DFT results

formula & space group & functional & volume of the unit cell [Å³] & number of atoms in the cell & volume per atom [Å³] \\
\hline
CsRbHg₃Sn₂S₈ & P1 & optB88-vdW & 448.9 & 15 & 29.93 \\